{"compound": "MoPt2-type VPt2", "system": "-0.75% (010) biaxial strain", "method": "PET-OMAD-S (machine-learned potential)", "lowest zone-center optical phonon frequency (negative if imaginary) [cm-1]": 109.8}
{"compound": "(101) La2 Ni2 Zn1 surface", "space_group": "Immm", "system": "Zn termination above La and, on the other side, La termination above 2 Ni", "method": "DFT-r2SCAN", "mean surface excess energy per unit area [J/m^2]": 1.08, "mean surface stress (fxx + fyy)/2 (tension positive) [N/m]": 1.2}
{"compound": "hcp cobalt", "space_group": "P6_3/mmc", "system": "-0.8% strain applied along the [1-100] axis", "method": "DFT-PBEsol", "average lateral strain [%]": 0.235}
{"compound": "As2 Se6 Te1", "space_group": "C2/m", "method": "r2SCAN+rVV10", "remark": "without LO-TO splitting", "highest optical phonon frequency at Γ [cm-1]": 270}
{"compound": "Cl5 Cs2 I1 Sn2", "space_group": "Amm2", "method": "r2SCAN+rVV10", "EFG Vzz (Sn) [×10²¹ V/m²]": -5.09, "tin electric field gradient (EFG) asymmetry parameter": 0.52, "EFG Vzz (I) [×10²¹ V/m²]": 30.8, "iodine electric field gradient (EFG) asymmetry parameter": 0.09, "I quadrupolar coupling magnitude [MHz]": 512, "highest nuclear quadrupole resonance frequency of iodine [MHz]": 153}
{"compound": "Ge3N4", "space_group": "P-43m", "method": "DFT-r2SCAN", "cell volume per atom [Å3/atom]": 12}
{"compound": "NaBaHgSb", "space_group": "F-43m", "method": "DFT-r2SCAN", "reciprocal of the direction-averaged inverse hole effective mass [m0]": 0.979}
{"compound": "F6 In2 V1", "space_group": "P2_1/c", "method": "r2SCAN+U shifted to the HSE06 gap", "refractive index at 589 nm at 58° to the c axis": 0.85, "real part of the refractive index for E ∥ b at 589 nm": 1.75, "refractive index at 589 nm in a direction 20° from the a axis": 1.91}